{"formula": "PtCaH₆", "sg": "F4̄3m", "xc": "r2SCAN+rVV10", "volume [Å³/atom]": 11.0}
{"formula": "Cs2Pt3Po4", "sg": "Fmmm", "xc": "r2SCAN+rVV10", "volume [Å³/atom]": 34.8}
{"formula": "InPd₂Gd", "sg": "Fm3̄m", "xc": "DFT-PBE", "remark": "metallic, and in good metals electrons carry most of the heat", "Debye mean of the sound speeds [km/s]": 1.77, "highest sound speed in any direction [km/s]": 3.63, "lowest sound speed in any direction [km/s]": 1.52, "acoustic impedance of a polycrystal [MRayl]": 36.2, "least lattice thermal conductivity at 300 K by Cahill's model [W/(m K)]": 0.49}
{"formula": "CsTaO2F2", "sg": "P-62m", "xc": "DFT-r2SCAN", "density [g/cm³]": 5.90, "energy above competing phases [meV/atom]": -20, "cohesive energy [eV/atom]": 5.95}